First-principles data

When orthorhombic ytterbium orthoaluminate is calculated with HSE06, the conventional cell volume is 199.4 Å³, the number of atoms in the cell is 20 and the volume per atom is 9.970 Å³. When Pt₄RuTa (F4̄3m) is calculated with HSE06, the conventional cell volume (Z = 4) is 384.8 Å³. We ran r2SCAN on IrSr₂RbO₅ (Immm) and found that its conventional cell volume is 277.2 Å³ and its number of formula units Z is 2. When Ga₄Pt₉Cr₃ (P4/mmm) is calculated with PBE, the conventional cell volume is 240.2 Å³ and the number of atoms in the cell is 16. When IrRu₂Hf₃ (P4/mmm) is calculated with PBEsol, the conventional cell volume is 100.3 Å³ and the number of formula units Z is 1. We ran rVV10 on Ir2SOCl2 (Pm) and found that its conventional cell volume is 107.3 Å³ and its number of atoms in the cell is 6. When Al₂Pt₆B (Fm3̄m) is calculated with PET-MAD-S 1.6 (machine-learned potential), the conventional cell volume is 520.4 Å³ and the number of formula units Z is 4. When LiCs₂NF₆ (Fm3̄m) is calculated with HSE06, the conventional cell volume (40 atoms) is 611.8 Å³.